## Mg3CdHfO6 (R3m, No. 160)
MACE-MPA-0 (machine-learned potential) results
conventional cell volume (hexagonal axes, Z = 3): 441.7 Å³